Formula & Space group & System & Method & Result \\
\hline
Zn$_{17}$ZrHf & R3m, rhombohedral & - & r2SCAN meta-GGA & size of the Zr NMR quadrupolar coupling C$_{Q}$ 5.92 MHz; highest nuclear quadrupole resonance frequency of zirconium 1.78 MHz \\
Co$_{2}$AgCsBr$_{6}$ & C2/c, monoclinic & - & r2SCAN+U+rVV10 & antiferromagnetic ordering temperature 16 K; T$_{ord}$ (mean field) 60 K; asymptotic Curie temperature -66 K \\
WPO$_{5}$ & C2/c, monoclinic & N-on-O substitution (N$_{O}$) (site 3 of 3), substituted fraction x = 1/20 & r2SCAN meta-GGA & DOS near E$_{F}$ (about ±0.4 eV) 0.357 states/eV per atom \\
La3PtAl3Ge2 & P-62m & - & r2SCAN meta-GGA & modulus of elasticity in shear 21.4 GPa; Young's modulus E 58.7 GPa; ν 0.37; theoretical density 6.80 g/cm³; K 74.6 GPa; universal anisotropy index A^U 44 \\
CsIOF$_{4}$ & Pnma, orthorhombic & - & r2SCAN meta-GGA & upper limit of the phonon spectrum 900 cm^-1; highest LO phonon frequency at Γ 900 cm^-1; mean phonon frequency 239 cm^-1; first-moment Debye temperature 458 K; widest phononic band gap 336 cm^-1; vibrational zero-point energy 44.4 meV per atom \\
LuCd$_{4}$O$_{10}$B$_{3}$ & Cm, monoclinic & - & B3LYP & calculated band gap E$_{g}$ 3.91 eV \\
Fr2RbF3 & Immm & - & r2SCAN meta-GGA & effective mass of electrons along the crystallographic a axis 0.36 mₑ; electron effective mass along [010] 0.39 mₑ; conduction-band effective mass along c 0.39 mₑ \\
Al$_{5}$Mn$_{2}$Mo & I4/mmm, tetragonal & - & r2SCAN meta-GGA & V/N 14.1 Å³ per atom \\